Computed values

At the r²SCAN+U level, Fe$_{3}$NiO$_{24}$P$_{6}$Sb$_{2}$ in R3 shows a unit cell volume (hexagonal axes) of 1375 Å³ and a number of formula units Z of 3. At the r²SCAN+rVV10 level, InSe$_{2}$Sm in R-3m shows a unit cell volume (hexagonal axes) of 349.9 Å³ and a number of atoms in the cell of 12. According to GGA-PBEsol, SnTaSbO6 in C2 has a unit cell volume (Z = 4) of 462.7 Å³ and a volume per atom of 12.85 Å³. At the PET-OMat-S (machine-learned potential) level, Ti4Co3IrGe4 in Pm shows a unit cell volume (12 atoms) of 171.6 Å³. At the r²SCAN level, OTi$_{2}$Zr in Cmmm shows a unit cell volume (8 atoms) of 118.4 Å³. According to r²SCAN, K2Nb5O9 in P4/mmm has a unit cell volume (Z = 1) of 206.7 Å³ and a volume per atom of 12.92 Å³. At the PET-OMATPES (a learned potential that was trained on r²SCAN), at its own relaxed structure and not DFT's level, CuMg$_{2}$ in Fddd shows a unit cell volume (48 atoms) of 849.6 Å³. According to PBE+D3, rock-salt OZn has a unit cell volume (Z = 4) of 79.79 Å³ and a volume per atom of 9.974 Å³. According to GGA-PBEsol, AgAl$_{4}$Cu$_{2}$Ni in Pmmm has a unit cell volume (8 atoms) of 106.8 Å³ and a volume per atom of 13.36 Å³. At the r²SCAN level, Na4PdPtSe4 in Cm shows a unit cell volume (Z = 2) of 450.2 Å³. According to PET-OMAD-S (machine-learned potential), MoN$_{4}$Zn$_{3}$ in P2$_{1}$ has a unit cell volume of 196.7 Å³ and a number of atoms in the cell of 16. At the vdW-DF level, CuIr in P4mm shows a unit cell volume of 83.72 Å³ and a number of atoms in the cell of 6. According to HSE06+D3, Au$_{2}$Ti in I4/mmm has a unit cell volume of 96.30 Å³, a number of formula units Z of 2 and a volume per atom of 16.05 Å³. According to PET-MAD-S 1.6 (machine-learned potential), AuCd4 in Ccce has a unit cell volume (20 atoms) of 452.1 Å³. According to r²SCAN, NiSi$_{3}$Sr in I4mm has a unit cell volume of 170.2 Å³ and a number of atoms in the cell of 10. According to MACE-MPA-0+D3(BJ) (machine-learned potential), O$_{3}$SrZr in Imma has a unit cell volume (Z = 4) of 283.3 Å³.